DFT results

Crystal & Space group & Theory & Cell volume per atom [Å^3/atom] \\
\hline
monoclinic Sb$_{2}$SiTe$_{5}$ & P2/m & r²SCAN+rVV10 & 33.3 \\